| Formula | Space group | Functional | Remark | Result |
|---|---|---|---|---|
| Co5B2 | C2/c, No. 15 | vdW-DF | another spin order may be lower | magnetic moment 4.92 μB/formula unit |
| SnRbSb | Imm2, No. 44 | r²SCAN+rVV10 | - | total magnetic moment per formula unit 0.00 μB |
| MoNaIO6 | P21212, No. 18 | r²SCAN+rVV10 | - | total spin moment per formula unit 0.00 μB |
| PrB2 | P6/mmm, No. 191 | PBE | 4f moments left out | net moment 0.00 μB/formula unit |
| Y2MgN | P63/mmc | r²SCAN | - | total spin moment 1.03 μB/formula unit |
| CoMg4STe4 | I-4, No. 82 | B3PW91 | another spin order may be lower | net moment 3.0 μB/formula unit |
| AlCuEr | P-62m, No. 189 | HSE06 | another spin order may be lower | magnetic moment 3.09 μB/formula unit |
| Mo2Pu2C3 | C2/m, No. 12 | r²SCAN | - | net moment 0.00 μB per formula unit |
| EuAgCuGe2 | F222 | TM | another spin order may be lower | magnetic moment 6.75 μB per formula unit |
| LaNbS3 | Pnma | r²SCAN+rVV10 | - | net magnetic moment per formula unit 0.00 μB |
| NpGe3 | P4/mmm | r²SCAN | - | net magnetic moment per formula unit 0.00 μB |
| TaAgO3 | F-43m, No. 216 | r²SCAN | - | magnetic moment per formula unit 0.00 μB |
| La4NiAu3 | Pmm2 | r²SCAN | - | net magnetic moment 0.00 μB/formula unit |
| GeSb2Se7 | P21/c, No. 14 | r²SCAN+rVV10 | - | net magnetic moment 0.00 μB/formula unit |
| Al3CuNiCo | Pm, No. 6 | PBEsol | - | magnetic moment 0.38 μB/formula unit |
| Co2FeV | P4/mmm, No. 123 | r²SCAN | - | magnetic moment 2.85 μB/formula unit |
| Ni6Pt3CuCo4 | P1, No. 1 | r²SCAN | another spin order may be lower | net magnetic moment per formula unit 13.32 μB |
| RbPbLuF6 | Cmc21 | PBE | - | magnetic moment 0.00 μB/formula unit |
| scheelite-type RbIO4 | - | r²SCAN | - | net magnetic moment 0.00 μB/formula unit |
| Ni7Ge4 | Imm2, No. 44 | r²SCAN | - | total spin moment 0.00 μB/formula unit |
| In2MgSe4 | I-4, No. 82 | r²SCAN+rVV10 | - | net magnetic moment 0.00 μB per formula unit |
| CrPd3Te8 | C2/m, No. 12 | r²SCAN+rVV10 | - | net magnetic moment 0.00 μB per formula unit |
| Co8Ta3Al | P3m1, No. 156 | PBE | - | total spin moment 0.86 μB/formula unit |
| CuC3N7H2 | P21/c | r²SCAN+rVV10 | - | net moment per formula unit 0.00 μB |